First-principles data

Calculations on TaIrCoAl (R3m) with PBEsol+SOC yield a maximum spin magnetic moment on a single atom of 1.291 Bohr magnetons and a magnitude of the largest atomic orbital magnetic moment of 0.058 Bohr magnetons. Calculations on YNiO<sub>2</sub> (P4/mmm) (on the lattice of LaNiO2) with AM05+U (remark: doubtful) yield a maximum spin magnetic moment on a single atom of 0.050 Bohr magnetons. With MVS, we obtain for GdO2 (C2/m) a maximum spin magnetic moment on a single atom of 6.748 Bohr magnetons. With AM05, we obtain for TiNiIrSn (I-4m2) (on the lattice of TiIrRhSn) a maximum spin magnetic moment on a single atom of 0.401 Bohr magnetons. Calculations on a Nb substitutional on Si (site 2 of 4) in SiO<sub>2</sub> (P1) (25% Nb) with DFT (PBEsol) (remark: doubtful: differences from other cells or methods may come from unequal k-meshes, smearings or other settings) yield a maximum spin magnetic moment on a single atom of 0.404 Bohr magnetons. With r2SCAN meta-GGA, we obtain for a Ge substitutional on As in Rb<sub>2</sub>NaAs (P6<sub>3</sub>/mmc) (1 in 8) (remark: doubtful) a maximum spin magnetic moment on a single atom of 0.454 Bohr magnetons. With PBEsol0, we obtain for RbVBr<sub>3</sub> (P6<sub>3</sub>/mmc) a maximum spin magnetic moment on a single atom of 2.667 Bohr magnetons. Measurements on RbVBr3 (P63/mmc) find an ordered moment of 1.53 μB (for V, neutron diffraction). With HISS, we obtain for TaIrCo<sub>4</sub> (F-43m) a maximum spin magnetic moment on a single atom of 2.061 Bohr magnetons. Calculations on MnZnP<sub>2</sub>O<sub>7</sub> (C2) with HSE06 hybrid DFT yield a maximum spin magnetic moment on a single atom of 4.613 Bohr magnetons. With DFT (PBEsol), we obtain for Ba2PoMnO6 (Fm-3m) (remark: not the ground state) a maximum spin magnetic moment on a single atom of 2.564 Bohr magnetons, a Poisson's ratio (Hill) of 0.271, a longitudinal sound velocity v<sub>l</sub> (polycrystalline) of 5.848 km/s, a v<sub>t</sub> (polycrystal) of 3.276 km/s and a Debye temperature derived from elastic moduli of 451.6 K. With DFT (PBEsol), we obtain for SrCuFe<sub>2</sub>F<sub>8</sub> (Cmmm) a maximum spin magnetic moment on a single atom of 3.842 Bohr magnetons. Calculations on the (010) surface plane of CuVO<sub>3</sub> (Cm) (7.8 Å film) with r2SCAN meta-GGA yield a maximum spin magnetic moment on a single atom of 0.785 Bohr magnetons. With DSH, we obtain for As substituting for Te (next to 1 Cd, 2 Mg and 1 Zn) in MgCdZn2Te4 (Pm) (6.25% As) a maximum spin magnetic moment on a single atom of 0.164 Bohr magnetons. Calculations on LaCrCl2F4 (I4/mmm) (spins alternating (110) planes) with DFT (PBEsol) yield a maximum spin magnetic moment on a single atom of 2.468 Bohr magnetons and an E − E(FM start) of -2.84 meV per Cr atom. Calculations on Pt<sub>2</sub>FeNi<sub>2</sub>Si<sub>2</sub> (C2/m) (spins parallel) with DFT-LDA yield a maximum spin magnetic moment on a single atom of 1.418 Bohr magnetons. With HSE03, we obtain for VPt<sub>3</sub>Se<sub>5</sub>Te<sub>3</sub> (P3m1) a maximum spin magnetic moment on a single atom of 2.111 Bohr magnetons.